[hybrid DFT (HSE06)] monoclinic KBrI6 [C2/m]: mean electron mass = 0.23 m_e
[DFT (PBEsol)] trigonal RbLiGeF6 [P312]: mean electron mass = 0.70 m_e
[r2SCAN+rVV10] orthorhombic HgUO4 [Cmmm]: mean electron mass = 7.60 m_e
[DFT (r2SCAN)] monoclinic TlSO2F [P2_1/m]: mean electron mass = 1.49 m_e